Calculated properties

[r2SCAN] Ca3La2N4 (C2/m): mean net atomic charge of Ca from Bader analysis = 1.43 e, mean net atomic charge of La from Bader analysis = 1.56 e, mean net atomic charge of N from Bader analysis = -1.85 e
[r2SCAN] Li2Tb2Ni15 (R-3m): density ρ = 8.57 g/cm³, formation energy with respect to competing phases = -5 meV per atom, density of states at the Fermi level = 0.82 per eV per atom
[r2SCAN+rVV10] BaCu2GeSe4 (I222): mean atomic volume = 25.4 Å³ per atom
[r2SCAN] In5Te (Cmmm): hyperbolic spectral bandwidth Δ(ħω) = 0.00 eV, absorptive part ε_2 of the interband dielectric function averaged from 800 to 2500 nm = 71
[r2SCAN] CuInSeS (R3m): rigidity modulus = 20.6 GPa, Young's modulus of elasticity = 55.9 GPa, Poisson's ratio = 0.36, density ρ = 5.22 g/cm³, hydrostatic bulk modulus = 64.4 GPa, A^U = 1.5
[r2SCAN] Au3Sn4As (Cmmm): first-neighbor distance r(Au–Sn) = 2.85 Å, first-neighbor distance r(Sn–As) = 2.85 Å
[r2SCAN] BaGa2Sn4 (Cmmm), Mössbauer hyperfine parameters of 119Sn: average isomer shift relative to CaSnO3 or SnO2 = 2.44 mm/s
[r2SCAN+rVV10 with HSE06 band edges] P31c Si3N4(10-10) on Pmmm KAuO2(001): valence-band offset (Si3N4 minus KAuO2) = 0.141 eV, conduction-band offset (Si3N4 minus KAuO2) = 3.38 eV